Calculated properties

CoSi₂O₅ in Cccm was studied in r2SCAN+U, where its net magnetization equals 0.00 μB/atom.
Ca₃AsHCl₂ in P4/mmm was studied in r2SCAN+rVV10, where its net magnetization equals 0.00 μB/atom.
Within GGA-PBE, BeBO₂F in P2₁ is found to have a net magnetization of 0.00 μB/atom.
Within r²SCAN, Ba5Ca3Nb9O27 in Cm is found to have a net magnetization of 0.00 μB/atom.
Within r2SCAN+D4, P₁₄S₆ in P1 is found to have a net magnetization of 0.00 μB/atom.
RbAgTe in I41md was studied in r2SCAN+rVV10, where its net magnetization equals 0.00 μB/atom.
Within r²SCAN, NaSbO₂ in C2/m is found to have a net magnetization of 0.00 μB/atom.
Sr₂CuO₂F₂ in Cmce was studied in r²SCAN, where its net magnetization equals 0.00 μB/atom.
Sr₂NCl in R3̄m was studied in r2SCAN+rVV10, where its net magnetization equals 0.00 μB/atom.
Within r²SCAN, Mg₃Pd₂AuH₃ in P3̄m1 is found to have a net magnetization of 0.00 μB/atom.
Within GGA-PBE, Sb₂O₂(SO₄) in I4̄2d is found to have a net magnetization of 0.00 μB/atom.
Within r²SCAN, ScNiP in P6̄m2 is found to have a net magnetization of 0.00 μB/atom.
AgP₈I in Pm was studied in r²SCAN, where its net magnetization equals 0.00 μB/atom.
Within r2SCAN+rVV10, SiCN in Pbcn is found to have a net magnetization of 0.00 μB/atom.
MnTaNbO₆ in P4₂nm was studied in r2SCAN+U, where its net magnetization equals 0.00 μB/atom.
AlVO3 in R-3 was studied in r2SCAN+U, where its net magnetization equals 0.00 μB/atom.